1T-ZrS2, conduction-band electrons by r2SCAN+SOC (remark: The undoped crystal's own electrons and holes change the coefficient by 10 μV/K or more up to 10¹⁸ per cm³ at 900 K, and the second set's often at heavier doping and lower temperature too. Those values hang on the gap, and on giving electrons and holes the same relaxation time. r2SCAN usually makes a gap too narrow. HSE06 gives these bands a gap of 1.66 eV) → thermoelectric power at 300 K and a carrier density of 1e+18 cm⁻³ -596 uV/K, thermoelectric power at 300 K and a carrier density of 1e+19 cm⁻³ -398 uV/K, thermoelectric power at 300 K and a carrier density of 1e+20 cm⁻³ -211 uV/K, thermoelectric power at 300 K and a carrier density of 1e+21 cm⁻³ -82 uV/K
Sn(NH2)2F2 in No. 12, hole carriers by HSE06+SOC → thermoelectric power at 300 K and a carrier density of 1e+18 cm⁻³ 689 uV/K, thermoelectric power at 300 K and a carrier density of 1e+19 cm⁻³ 491 uV/K, thermoelectric power at 300 K and a carrier density of 1e+20 cm⁻³ 295 uV/K, thermoelectric power at 300 K and a carrier density of 1e+21 cm⁻³ 110 uV/K
AgVOF4 in No. 14, hole carriers by HSE06+SOC (remark: The holes are so heavy that they may hop rather than move in bands, which the calculation assumes) → thermoelectric power at 300 K and a carrier density of 1e+18 cm⁻³ 740 uV/K, thermoelectric power at 300 K and a carrier density of 1e+19 cm⁻³ 541 uV/K, thermoelectric power at 300 K and a carrier density of 1e+20 cm⁻³ 343 uV/K, thermoelectric power at 300 K and a carrier density of 1e+21 cm⁻³ 143 uV/K
SrAl2(P2O7)2 in No. 2, hole carriers by r2SCAN+SOC (remark: The holes are so heavy that they may hop rather than move in bands, which the calculation assumes) → thermoelectric power at 300 K and a carrier density of 1e+18 cm⁻³ 733 uV/K, thermoelectric power at 300 K and a carrier density of 1e+19 cm⁻³ 534 uV/K, thermoelectric power at 300 K and a carrier density of 1e+20 cm⁻³ 336 uV/K, thermoelectric power at 300 K and a carrier density of 1e+21 cm⁻³ 143 uV/K
Sr5CaSe6 in No. 12, hole carriers by r2SCAN+SOC → thermoelectric power at 300 K and a carrier density of 1e+18 cm⁻³ 502 uV/K, thermoelectric power at 300 K and a carrier density of 1e+19 cm⁻³ 306 uV/K, thermoelectric power at 300 K and a carrier density of 1e+20 cm⁻³ 132 uV/K, thermoelectric power at 300 K and a carrier density of 1e+21 cm⁻³ 39 uV/K
SnP2S6 in No. 146, hole carriers by HSE06+SOC → thermoelectric power at 300 K and a carrier density of 1e+18 cm⁻³ 646 uV/K, thermoelectric power at 300 K and a carrier density of 1e+19 cm⁻³ 448 uV/K, thermoelectric power at 300 K and a carrier density of 1e+20 cm⁻³ 252 uV/K, thermoelectric power at 300 K and a carrier density of 1e+21 cm⁻³ 95 uV/K
LaGaOS2 in No. 57, conduction-band electrons by HSE06+SOC → thermoelectric power at 300 K and a carrier density of 1e+18 cm⁻³ -433 uV/K, thermoelectric power at 300 K and a carrier density of 1e+19 cm⁻³ -240 uV/K, thermoelectric power at 300 K and a carrier density of 1e+20 cm⁻³ -80 uV/K, thermoelectric power at 300 K and a carrier density of 1e+21 cm⁻³ -20 uV/K
Ti7Sn3O20 in Cmmm, electrons by r2SCAN+SOC → thermoelectric power at 300 K and a carrier density of 1e+18 cm⁻³ -527 uV/K, thermoelectric power at 300 K and a carrier density of 1e+19 cm⁻³ -331 uV/K, thermoelectric power at 300 K and a carrier density of 1e+20 cm⁻³ -153 uV/K, thermoelectric power at 300 K and a carrier density of 1e+21 cm⁻³ -37 uV/K
Cs3Bi in No. 225, conduction-band electrons by HSE06+SOC → thermoelectric power at 300 K and a carrier density of 1e+18 cm⁻³ -240 uV/K, thermoelectric power at 300 K and a carrier density of 1e+19 cm⁻³ -88 uV/K, thermoelectric power at 300 K and a carrier density of 1e+20 cm⁻³ -25 uV/K
As2Te2S in No. 166, hole carriers by r2SCAN+SOC (remark: The undoped crystal's own electrons and holes change the coefficient by 10 μV/K or more up to 10¹⁸ per cm³ at 600 K and up to 10¹⁹ at 900 K, and the second set's often at heavier doping and lower temperature too. Those values hang on the gap, and on giving electrons and holes the same relaxation time. r2SCAN usually makes a gap too narrow. HSE06 gives these bands a gap of 0.81 eV) → thermoelectric power at 300 K and a carrier density of 1e+18 cm⁻³ 569 uV/K, thermoelectric power at 300 K and a carrier density of 1e+19 cm⁻³ 372 uV/K, thermoelectric power at 300 K and a carrier density of 1e+20 cm⁻³ 188 uV/K, thermoelectric power at 300 K and a carrier density of 1e+21 cm⁻³ 66 uV/K
α-Zn3(PO4)2 in C2/c, holes by HSE06+SOC → thermoelectric power at 300 K and a carrier density of 1e+18 cm⁻³ 676 uV/K, thermoelectric power at 300 K and a carrier density of 1e+19 cm⁻³ 478 uV/K, thermoelectric power at 300 K and a carrier density of 1e+20 cm⁻³ 282 uV/K, thermoelectric power at 300 K and a carrier density of 1e+21 cm⁻³ 107 uV/K
monoclinic ZrMo2O8 in No. 15, hole carriers by r2SCAN+SOC → thermoelectric power at 300 K and a carrier density of 1e+18 cm⁻³ 722 uV/K, thermoelectric power at 300 K and a carrier density of 1e+19 cm⁻³ 524 uV/K, thermoelectric power at 300 K and a carrier density of 1e+20 cm⁻³ 328 uV/K, thermoelectric power at 300 K and a carrier density of 1e+21 cm⁻³ 147 uV/K